Simulation summary

At the r2SCAN meta-GGA level, HfSbTe in Immm shows a unit-cell volume (12 atoms) of 305.3 Å³.
At the DFT (PBEsol) level, Sc35FeSb18P18 in P3m1 shows a unit-cell volume of 1501 Å³ and a number of formula units Z of 1.